Simulation summary

At the r2SCAN with HSE06 band edges level, a substitutional terbium impurity at the cadmium site in tetragonal Cu4CdZnSn2S8 (P-42m) (in the growth that favours it most) shows a formation energy with Fermi level in mid gap of 1.14 eV.
At the r2SCAN with HSE06 band edges level, interstitial lutetium in orthorhombic Lu3AlO6 (Cmc2_1) (in the growth that favours it most) shows a formation energy with Fermi level in mid gap of 3.84 eV.
According to r2SCAN with HSE06 band edges, a hydrogen interstitial defect in cubic magnesium dioxide (in equilibrium with the phases into which the crystal would decompose) (remark: further charges may be stable) has a formation energy with Fermi level in mid gap of 0.00 eV.
According to r2SCAN+rVV10 with HSE06 band edges, a substitutional iodine impurity at the selenium site in tetragonal Ga2SbSe4 (P4/nnc) (in the growth that favours it most) has a formation energy with Fermi level in mid gap of 1.47 eV.
According to r2SCAN with HSE06 band edges, a carbon interstitial defect in monoclinic hafnium(IV) oxide (P2_1/c) (in the growth that favours it most) (remark: further charges may be stable) has a formation energy with Fermi level in mid gap of 4.90 eV.
At the r2SCAN with HSE06 band edges level, P on C's site in Ho2Si4CN6 (P21/c) (in the growth that favours it most) (remark: further charges may be stable) shows a formation energy with Fermi level in mid gap of 2.52 eV.
At the r2SCAN with HSE06 band edges level, interstitial oxygen in tetragonal Zr3SiO8 (I-42m) (in the growth that favours it most) shows a formation energy with Fermi level in mid gap of 2.53 eV.
According to r2SCAN with HSE06 band edges, the tellurium vacancy in zinc-blende beryllium telluride (in the growth that favours it most) (remark: further charges may be stable) has a formation energy with Fermi level in mid gap of 3.76 eV.
At the r2SCAN with HSE06 band edges level, the oxygen vacancy in tetragonal Bi2O2Se (bismuth oxyselenide) (I4/mmm) (in the growth that favours it most) (remark: further charges may be stable) shows a formation energy with Fermi level in mid gap of -0.06 eV.
At the r2SCAN with HSE06 band edges level, a substitutional magnesium impurity at the gallium site in rhombohedral Ga3O3(PO4) (R3m) (in the growth that favours it most) (remark: further charges may be stable) shows a formation energy with Fermi level in mid gap of 0.99 eV.
At the r2SCAN with HSE06 band edges level, a hydrogen interstitial defect in monoclinic Ti2RhIrAs2 (Pm) (in the growth that favours it most) shows a formation energy with Fermi level in mid gap of 1.98 eV.
At the r2SCAN with HSE06 band edges level, In vacancy in In2TiO5 (Pnma) (site 4c at 0.1 0.25 0.08, in the growth that favours it most) (remark: further charges may be stable) shows a formation energy with Fermi level in mid gap of 4.59 eV.
According to r2SCAN with HSE06 band edges, interstitial oxygen in orthorhombic Sr2Bi2O7 (Imma) (in equilibrium with the phases into which the crystal would decompose) has a formation energy with Fermi level in mid gap of 1.41 eV.
According to r2SCAN with HSE06 band edges, a gallium substitutional in 4H-germanium (P6_3/mmc) (site 4f at 1/3 2/3 0.16, in the growth that favours it most) has a formation energy with Fermi level in mid gap of -0.20 eV.
According to r2SCAN+rVV10 with HSE06 band edges, Se on S's site in Si2SeS3 (Cm) (site 2a at 0.62 0 0.32, in the growth that favours it most) has a formation energy with Fermi level in mid gap of 0.02 eV.
According to r2SCAN+rVV10 with HSE06 band edges, magnesium on the cadmium site in monoclinic ordered Mg0.5Cd0.5Te (Cm) (site 2a at 0.5 0 0.5, in the growth that favours it most) has a formation energy with Fermi level in mid gap of 0.01 eV.
At the r2SCAN+rVV10 with HSE06 band edges level, a substitutional sulfur impurity at the chlorine site in matlockite-type bismuth(III) oxychloride (in the growth that favours it most) (remark: further charges may be stable) shows a formation energy with Fermi level in mid gap of 0.97 eV.
According to r2SCAN+rVV10 with HSE06 band edges, the selenium vacancy in trigonal ordered Mg0.8Cd0.2Se (P3m1) (site 1a at 0 0 0.72, in the growth that favours it most) has a formation energy with Fermi level in mid gap of 1.51 eV.
According to r2SCAN with HSE06 band edges, Ba on Sr's site in BaSr3O4 (Cmmm) (site 4f at 0.25 0.25 0.5, in the growth that favours it most) has a formation energy with Fermi level in mid gap of 0.17 eV.
According to r2SCAN with HSE06 band edges, F on O's site in SrGeO3 (P-1) (site 2i at 0.04 0.41 0.4, in the growth that favours it most) has a formation energy with Fermi level in mid gap of 0.37 eV.
At the r2SCAN+rVV10 with HSE06 band edges level, mercury on the sulfur site in cinnabar (mercury(II) sulfide) (in the growth that favours it most) (remark: further charges may be stable) shows a formation energy with Fermi level in mid gap of 1.30 eV.
At the r2SCAN+rVV10 with HSE06 band edges level, the selenium vacancy in monoclinic Sr6SeS5 (C2/m) (in the growth that favours it most) (remark: further charges may be stable) shows a formation energy with Fermi level in mid gap of -0.71 eV.
At the r2SCAN with HSE06 band edges level, a substitutional fluorine impurity at the oxygen site in cordierite (Mg2Al4Si5O18) (site 8l at 0.25 0.54 0, in the growth that favours it most) shows a formation energy with Fermi level in mid gap of 0.78 eV.
At the r2SCAN with HSE06 band edges level, the oxygen vacancy in cristobalite-type boron orthophosphate (I-4) (in the growth that favours it most) (remark: further charges may be stable) shows a formation energy with Fermi level in mid gap of 1.35 eV.
At the r2SCAN+rVV10 with HSE06 band edges level, interstitial oxygen in orthorhombic Te2SO7 (Pmn2_1) (in the growth that favours it most) (remark: The perfect crystal gains by a distortion that a defect or a carrier set off in another calculation, so it is probably unstable at 0 K, and these numbers are for the undistorted form) shows a formation energy with Fermi level in mid gap of 1.63 eV.
At the r2SCAN with HSE06 band edges level, K on Cs's site in Cs4Mg3H10 (Cmce) (site 8f at 0 0.05 0.36, in equilibrium with the phases into which the crystal would decompose) shows a formation energy with Fermi level in mid gap of 0.17 eV.
According to r2SCAN+rVV10 with HSE06 band edges, the tellurium vacancy in rhombohedral SrCaTeSe (R3m) (in the growth that favours it most) (remark: further charges may be stable) has a formation energy with Fermi level in mid gap of -0.24 eV.
At the r2SCAN with HSE06 band edges level, phosphorus on the sulfur site in rhombohedral ZnInPS (R3m) (in the growth that favours it most) shows a formation energy with Fermi level in mid gap of -0.08 eV.
According to r2SCAN with HSE06 band edges, a substitutional thulium impurity at the gallium site in chalcopyrite Ga0.5Al0.5As (in the growth that favours it most) has a formation energy with Fermi level in mid gap of 1.96 eV.
According to r2SCAN with HSE06 band edges, interstitial germanium in orthorhombic Bi2GeO5 (Cmc2_1) (in the growth that favours it most) (remark: further charges may be stable) has a formation energy with Fermi level in mid gap of 1.92 eV.
According to r2SCAN+rVV10 with HSE06 band edges, a substitutional lanthanum impurity at the calcium site in monoclinic BaCa5Te6 (C2/m) (site 4g at 0 0.33 0, in the growth that favours it most) (remark: further charges may be stable) has a formation energy with Fermi level in mid gap of -0.54 eV.
At the r2SCAN with HSE06 band edges level, interstitial H in ZnAlAsS (R3m) (in the growth that favours it most) shows a formation energy with Fermi level in mid gap of 2.17 eV.